{"compound": "HfV2Fe9", "space_group": "R-3m", "method": "DFT-r2SCAN", "m(Hf) [Bohr magnetons]": -0.40, "m(V) [Bohr magnetons]": -2.28}
{"compound": "K4ThPa3O12", "space_group": "Im-3m", "method": "DFT-r2SCAN", "D(E_F) with spin-orbit interaction [per eV per atom]": 0.20}
{"compound": "PbTeO3", "space_group": "P41", "system": "interstitial Pb", "method": "DFT-HSE06", "(4+/2+) CTL above the VBM [eV]": 1.11, "(4+/2+) CTL below the CBM [eV]": 2.71, "(2+/0) CTL above the VBM [eV]": 2.87, "(2+/0) CTL below the CBM [eV]": 0.96, "(0/1-) CTL above the VBM [eV]": 3.19, "(0/1-) CTL below the CBM [eV]": 0.63}
{"compound": "CuP4Se4I", "space_group": "Cmce", "method": "r2SCAN+rVV10", "Cu a-axis RMS displacement at 298 K [Å]": 0.122, "rms displacement u_rms of Cu along [010] at T = 298 K [Å]": 0.163, "u_rms of Cu along c at 298 K [Å]": 0.117, "P a-axis RMS displacement at 298 K [Å]": 0.107, "rms displacement u_rms of P along [010] at T = 298 K [Å]": 0.153, "u_rms of P along c at 298 K [Å]": 0.124}